Simulation summary

HgNa4O3 (C2/c) by hybrid DFT (HSE06) → magnetic moment 0.00 μB/formula unit
LuCoGe (Pnma) by DFT (r2SCAN) → magnetic moment 0.00 μB/formula unit
C28H26O2N8S16 (P-1) by HSE06+D3 → magnetic moment 0.00 μB/formula unit
NiPt6FeMn (Fmm2) by hybrid DFT (HSE06) (remark: another spin order may be lower) → magnetic moment 10.59 μB/formula unit